{"formula": "PuIr3B2", "sg": "No. 191", "xc": "r2SCAN, with independent particles", "film's extinction coefficient k at 193 nm": 1.97, "film's refractive index n at 193 nm": 2.19, "thickness for an optical density of 3 at 193 nm [nm]": 53}
{"formula": "3C-SiC", "sg": "F-43m", "xc": "r2SCAN with the gap of HSE06, with independent particles", "film's extinction coefficient k at 193 nm": 0.51, "film's refractive index n at 193 nm": 3.73}
{"formula": "MgPtSn2", "sg": "Cmcm", "xc": "r2SCAN, with independent particles", "film's extinction coefficient k at 193 nm": 2.15, "film's refractive index n at 193 nm": 1.11}
{"formula": "BaAg3Al2", "sg": "No. 191", "xc": "r2SCAN+rVV10, with independent particles", "film's extinction coefficient k at 193 nm": 1.53, "film's refractive index n at 193 nm": 0.98, "thickness for an optical density of 3 at 193 nm [nm]": 74}
{"formula": "La7AcO8Te2Se2", "sg": "No. 38", "xc": "r2SCAN+rVV10 with the gap of HSE06, with independent particles", "film's extinction coefficient k at 193 nm": 1.21, "film's refractive index n at 193 nm": 2.40}
{"formula": "Mg2CoIr5B2", "sg": "No. 127", "xc": "r2SCAN, with independent particles", "film's extinction coefficient k at 193 nm": 1.83, "film's refractive index n at 193 nm": 1.78, "thickness for an optical density of 3 at 193 nm [nm]": 59}
{"formula": "Mo6FeNi3N2", "sg": "No. 4", "xc": "r2SCAN, with independent particles", "film's extinction coefficient k at 193 nm": 2.28, "film's refractive index n at 193 nm": 1.47, "thickness for an optical density of 3 at 193 nm [nm]": 48}
{"formula": "L10 MnIr", "xc": "r2SCAN, with independent particles", "film's extinction coefficient k at 193 nm": 2.09, "film's refractive index n at 193 nm": 1.08, "thickness for an optical density of 3 at 193 nm [nm]": 54}